DFT results

According to HSE06, Cs6AtBr5 (space group C2/m) has a calculated E$_g$^dir of 4.78 eV, a calculated band gap with SOC of 4.07 eV and a calculated lowest direct bandgap including spin-orbit interaction of 4.07 eV.
At the r²SCAN level, monoclinic Ga2S3 (space group Cc) shows an average Bader charge of Ga of 1.31 e and an average Bader charge of S of -0.87 e.